Simulation summary

| Crystal | Space group | System | Method | Work function Φ [eV] |
|---|---|---|---|---|
| Ru2P | Pnma | (100) surface, ending in Ru over 2 P | r2SCAN meta-GGA | 4.51 |
| Hf5Si3B(10-10) surface | P63/mcm, hexagonal | - | DFT (PBEsol) | 4.56 |